At the optB86b-vdW level, aluminum arsenite in R$\bar{3}$, no. 148 shows a density ρ of 3.95 g/cm3 and an E$_{compound}$ − E$_{competing}$ phases of 5 meV/atom. According to DFT (r2SCAN), LaCo$_5$P$_3$ in Cmcm, no. 63 has an average partial charge on lanthanum by Bader partitioning of 1.57 e, an average partial charge on cobalt by Bader partitioning of 0.10 e and an average partial charge on phosphorus by Bader partitioning of -0.69 e. According to DFT (r2SCAN), Y$_6$C$_2$O$_2$N in C2/m, no. 12 has an absorption cross section per unit volume of a small sphere in water from 400 to 700 nm of 17 μm²/μm³ and an absorption cross section per unit volume of a small sphere in water from 700 to 1350 nm of 12 μm²/μm³. At the DFT (r2SCAN) level, TiVC in P4/nmm, no. 129 shows a density ρ of 5.281 g/cm3, an average distance from each atom to its closest neighbor of 2.017 Å, a lattice constant a of 3.077 Å, a unit-cell edge length c of 7.362 Å and an average distance from the C site to its 6 nearest neighbors of 2.132 Å.